Computed values

r2SCAN gives Sc4RuPd in P4/mmm a Pd quadrupolar coupling constant CQ (absolute value) of 37.3 MHz and a highest zero-field quadrupole resonance frequency of the Pd nuclei of 11.2 MHz.
r²SCAN+rVV10 predicts that RbLi2NbS4 in I-42m has a Li quadrupolar coupling constant CQ (absolute value) of 0.149 MHz, a highest zero-field quadrupole resonance frequency of the Li nuclei of 0.074 MHz, a principal EFG component Vzz at the Nb site of -3.81 ×10²¹ V/m², a Nb quadrupolar asymmetry parameter ηQ of 0.00, a Nb quadrupolar coupling constant CQ (absolute value) of 29.5 MHz and a highest zero-field quadrupole resonance frequency of the Nb nuclei of 4.92 MHz.
r2SCAN predicts that Li2LaTcN4 in Pmn21 has a La quadrupolar coupling constant CQ (absolute value) of 57.2 MHz, a highest zero-field quadrupole resonance frequency of the La nuclei of 12.1 MHz, a principal EFG component Vzz at the Tc site of 4.65 ×10²¹ V/m², a Tc quadrupolar asymmetry parameter ηQ of 0.04, a Tc quadrupolar coupling constant CQ (absolute value) of 14.5 MHz and a highest zero-field quadrupole resonance frequency of the Tc nuclei of 2.42 MHz.
r²SCAN+rVV10 predicts that BaCaNi in C2/m has a Ca quadrupolar coupling constant CQ (absolute value) of 2.07 MHz, a highest zero-field quadrupole resonance frequency of the Ca nuclei of 0.396 MHz, a principal EFG component Vzz at the Ni site of 2.72 ×10²¹ V/m², a Ni quadrupolar asymmetry parameter ηQ of 0.03, a Ni quadrupolar coupling constant CQ (absolute value) of 10.7 MHz and a highest zero-field quadrupole resonance frequency of the Ni nuclei of 5.33 MHz.
r²SCAN+rVV10 predicts that C18H24MgN2O10 in P-1 has a Mg quadrupolar coupling constant CQ (absolute value) of 2.11 MHz and a highest zero-field quadrupole resonance frequency of the Mg nuclei of 0.579 MHz.
r2SCAN predicts that Sc8NiZn2 in C2/m has a Zn quadrupolar coupling constant CQ (absolute value) of 13.0 MHz and a highest zero-field quadrupole resonance frequency of the Zn nuclei of 3.80 MHz.
r²SCAN+rVV10 predicts that Cs2AgAlCl6 in P-3m1 has a Cl quadrupolar coupling constant CQ (absolute value) of 17.3 MHz and a highest zero-field quadrupole resonance frequency of the Cl nuclei of 9.24 MHz.
r²SCAN+rVV10 predicts that LaI2Br in Cmcm has an I quadrupolar coupling constant CQ (absolute value) of 138 MHz, a highest zero-field quadrupole resonance frequency of the I nuclei of 37.3 MHz, a principal EFG component Vzz at the Br site of -12.5 ×10²¹ V/m², a Br quadrupolar asymmetry parameter ηQ of 0.06, a Br quadrupolar coupling constant CQ (absolute value) of 93.5 MHz and a highest zero-field quadrupole resonance frequency of the Br nuclei of 46.8 MHz.
r2SCAN predicts that pyrite-type NiAs2 has an As quadrupolar coupling constant CQ (absolute value) of 48.5 MHz and a highest zero-field quadrupole resonance frequency of the As nuclei of 24.3 MHz.
r2SCAN predicts that ZrCo2SiC in Cmcm has a Co quadrupolar coupling constant CQ (absolute value) of 37.0 MHz, a highest zero-field quadrupole resonance frequency of the Co nuclei of 7.93 MHz, a principal EFG component Vzz at the Si site of 2.64 ×10²¹ V/m², a Si quadrupolar asymmetry parameter ηQ of 0.00, a principal EFG component Vzz at the C site of -1.73 ×10²¹ V/m² and a C quadrupolar asymmetry parameter ηQ of 0.88.
r2SCAN gives Sc3Sb2O2 in C2/m an O quadrupolar coupling constant CQ (absolute value) of 0.624 MHz and a highest zero-field quadrupole resonance frequency of the O nuclei of 0.174 MHz.
r²SCAN+rVV10 gives KLiSn2Cl6 in P1 a Li quadrupolar coupling constant CQ (absolute value) of 0.074 MHz and a highest zero-field quadrupole resonance frequency of the Li nuclei of 0.037 MHz.
r²SCAN+rVV10 predicts that Rb2NaGaAs2 in Ibam has a Na quadrupolar coupling constant CQ (absolute value) of 2.95 MHz, a highest zero-field quadrupole resonance frequency of the Na nuclei of 1.49 MHz, a principal EFG component Vzz at the Ga site of -0.21 ×10²¹ V/m², a Ga quadrupolar asymmetry parameter ηQ of 0.53, a Ga quadrupolar coupling constant CQ (absolute value) of 0.850 MHz and a highest zero-field quadrupole resonance frequency of the Ga nuclei of 0.444 MHz.
r²SCAN+rVV10 gives Na3Eu3GaSb4 in P63mc a Eu quadrupolar coupling constant CQ (absolute value) of 94.1 MHz, a highest zero-field quadrupole resonance frequency of the Eu nuclei of 25.9 MHz, a principal EFG component Vzz at the Ga site of 3.55 ×10²¹ V/m², a Ga quadrupolar asymmetry parameter ηQ of 0.00, a Ga quadrupolar coupling constant CQ (absolute value) of 14.7 MHz and a highest zero-field quadrupole resonance frequency of the Ga nuclei of 7.35 MHz.
r2SCAN predicts that Sc2CoZn in P4/mmm has a Co quadrupolar coupling constant CQ (absolute value) of 6.39 MHz, a highest zero-field quadrupole resonance frequency of the Co nuclei of 1.37 MHz, a principal EFG component Vzz at the Zn site of -2.10 ×10²¹ V/m², a Zn quadrupolar asymmetry parameter ηQ of 0.00, a Zn quadrupolar coupling constant CQ (absolute value) of 6.19 MHz and a highest zero-field quadrupole resonance frequency of the Zn nuclei of 1.86 MHz.
r2SCAN predicts that Ti6NbMo2 in P-3m1 has a Mo quadrupolar coupling constant CQ (absolute value) of 9.95 MHz and a highest zero-field quadrupole resonance frequency of the Mo nuclei of 2.99 MHz.
r²SCAN+U gives CuNiAlF6 in P-31c a Ni quadrupolar coupling constant CQ (absolute value) of 2.05 MHz, a highest zero-field quadrupole resonance frequency of the Ni nuclei of 1.03 MHz, a principal EFG component Vzz at the Al site of 0.39 ×10²¹ V/m², an Al quadrupolar asymmetry parameter ηQ of 0.00, an Al quadrupolar coupling constant CQ (absolute value) of 1.37 MHz and a highest zero-field quadrupole resonance frequency of the Al nuclei of 0.412 MHz.
r2SCAN gives LiMgInO3 in Imm2 a Mg quadrupolar coupling constant CQ (absolute value) of 1.55 MHz, a highest zero-field quadrupole resonance frequency of the Mg nuclei of 0.413 MHz, a principal EFG component Vzz at the In site of -2.28 ×10²¹ V/m², an In quadrupolar asymmetry parameter ηQ of 0.08, an In quadrupolar coupling constant CQ (absolute value) of 42.5 MHz and a highest zero-field quadrupole resonance frequency of the In nuclei of 7.09 MHz.
r2SCAN gives La6Pt13Zn4 in Im-3m a Zn quadrupolar coupling constant CQ (absolute value) of 31.3 MHz and a highest zero-field quadrupole resonance frequency of the Zn nuclei of 9.39 MHz.
r2SCAN gives YNiRuGe2 in I-4m2 a Ge quadrupolar coupling constant CQ (absolute value) of 29.6 MHz and a highest zero-field quadrupole resonance frequency of the Ge nuclei of 4.77 MHz.
r²SCAN+rVV10 gives Li2HfBr6 in P-31c a Br quadrupolar coupling constant CQ (absolute value) of 89.1 MHz and a highest zero-field quadrupole resonance frequency of the Br nuclei of 44.6 MHz.
r2SCAN predicts that Ni2PdBi4 in C2/m has a Pd quadrupolar coupling constant CQ (absolute value) of 89.2 MHz and a highest zero-field quadrupole resonance frequency of the Pd nuclei of 26.7 MHz.
r²SCAN+rVV10 predicts that K2SrCdBiSb in Pmc21 has a Sb quadrupolar coupling constant CQ (absolute value) of 264 MHz and a highest zero-field quadrupole resonance frequency of the Sb nuclei of 70.9 MHz.
r2SCAN predicts that La2Pt4CuSn3 in P-4m2 has a Cu quadrupolar coupling constant CQ (absolute value) of 14.0 MHz and a highest zero-field quadrupole resonance frequency of the Cu nuclei of 6.99 MHz.